La<sub>3</sub>Mg<sub>7</sub>In<sub>4</sub>(012) surface (space group No. 71)
functional: r2SCAN+rVV10
surface energy: 1.0 J m-2

Mo2N (space group P63/mmc), (0001) surface
functional: DFT (r2SCAN)
surface energy: 2.5 J m-2

YbMo<sub>6</sub>S<sub>8</sub>(11-20) surface (space group No. 148), terminated by half a layer of S over half a layer of S and Mo
functional: DFT (r2SCAN)
surface energy: 0.5 J m-2

Nb9Ge2Sb (space group P-3c1), (10-13) surface
functional: DFT (r2SCAN)
surface energy: 2.1 J m-2